Simulation summary

| Formula | Symmetry | Theory | Vibrational frequency with the highest IR intensity [cm⁻¹] | IR intensity of the most intense mode [km/mol] | ΣI_IR [km/mol] | Maximum polar-mode LO frequency ω$_{LO}$ [cm⁻¹] |
|---|---|---|---|---|---|---|
| Ba(O$_2$)$_3$ | C2/c, monoclinic | r2SCAN and HSE06 | 1179 | 1451 | 3239 | 1254 |
| Zn2TeSe | R3m | r2SCAN+rVV10 and r2SCAN | 184 | 268 | 631 | 238 |
| inverse spinel cobalt orthotitanate | Imma, orthorhombic | r2SCAN+U and HSE06 | 262 | 1707 | 7141 | 736 |
| InHf$_3$F$_{15}$ | R$\bar{3}$c, rhombohedral | r²SCAN | 214 | 1583 | 6832 | 615 |
| lithium disilicate (Li$_2$Si$_2$O$_5$) | Pbcn, orthorhombic | r²SCAN | 937 | 965 | 5934 | 1272 |
| LiSmP4O12 | C2/c | r²SCAN | 1030 | 2713 | 13420 | 1336 |
| SrV4O10 | P-1 | r2SCAN+U and HSE06 | 513 | 2658 | 15472 | 1036 |
| BeSnN2 | Pna21 | r²SCAN | 690 | 882 | 4228 | 831 |
| La$_2$MgFeO$_6$ | C2/m, monoclinic | r2SCAN+U and HSE06 | 356 | 1404 | 9325 | 719 |
| normal spinel ZFO | - | r2SCAN+U and HSE06 | 319 | 2711 | 5549 | 641 |
| pyrophyllite dehydroxylate (Al$_2$Si$_4$O$_{11}$) | - | r2SCAN+rVV10 and r2SCAN | 1033 | 2520 | 12799 | 1253 |
| MnGe(SO$_4$)$_3$ | R3c, rhombohedral | r2SCAN+U and HSE06 | 935 | 2068 | 13134 | 1324 |
| lizardite (Mg$_3$Si$_2$O$_5$(OH)$_4$) | P31m, trigonal | r2SCAN+rVV10 and r2SCAN | 434 | 2606 | 10248 | 3851 |
| CaY$_2$PtO$_6$ | P2$_1$/c, monoclinic | r²SCAN | 525 | 879 | 7442 | 697 |
| gaudefroyite (Ca$_4$Mn$_3$O$_3$(BO$_3$)$_3$(CO$_3$)) | - | r2SCAN+U and HSE06 | 1234 | 4531 | 21584 | 1529 |
| NdPO4 | P6222 | r²SCAN | 1003 | 1805 | 4528 | 1156 |
| Ba$_3$SrY$_2$Sb$_2$O$_{12}$ | R3, rhombohedral | r²SCAN | 614 | 3544 | 16505 | 756 |
| BiMnIn2S6 | P21/m | r2SCAN+rVV10 and PBEsol+U | 312 | 972 | 5389 | 405 |
| Mg$_2$TaN$_3$ | C2/m, monoclinic | r²SCAN | 283 | 1964 | 10878 | 734 |
| indium antimonate (InSbO$_4$) | P2$_1$/c, monoclinic | r²SCAN | 473 | 1187 | 4442 | 758 |
| orthorhombic TbNi(SO4)(OH)3 | P212121 | r2SCAN+U and HSE06 | 1145 | 923 | 6922 | 3800 |
| ZnSiF6 | R-3 | r²SCAN | 701 | 1332 | 2834 | 850 |
| CsSb(PO$_4$)$_2$ | P$\bar{3}$, trigonal | r²SCAN | 963 | 4319 | 8307 | 1281 |
| AgCuAl$_2$O$_4$ | P$\bar{6}$m2, hexagonal | r²SCAN | 493 | 3276 | 5353 | 855 |
| CaCu$_2$O$_3$ | Cmmm, orthorhombic | r2SCAN and HSE06 | 555 | 1108 | 3399 | 713 |
| CuAlSiSe4 | I-4 | r²SCAN | 342 | 689 | 1991 | 436 |
| YBi3S6 | P21/m | r2SCAN+rVV10 and r2SCAN | 157 | 2122 | 6767 | 320 |
| Er$_2$SiO$_4$S | Cmce, orthorhombic | r²SCAN | 903 | 919 | 5661 | 1034 |
| Li3FeN2 | Ibam | r2SCAN and HSE06 | 496 | 1184 | 3399 | 714 |
| strontium thioaluminate (SrAl$_2$S$_4$) | Fddd, orthorhombic | r²SCAN | 457 | 754 | 2931 | 526 |
| FeCr$_2$TiO$_6$ | P1, triclinic | r2SCAN+U and HSE06 | 460 | 1028 | 10273 | 754 |
| Ag$_2$Mn$_3$(P$_2$O$_7$)$_2$ | P$\bar{1}$, triclinic | r2SCAN+U and HSE06 | 1054 | 2004 | 16216 | 1215 |